DFT results

Formula & Space group & Method & Theoretical direct band gap [eV] \\
\hline
Na3AlP2 & Ibam & HSE06 & 2.41 \\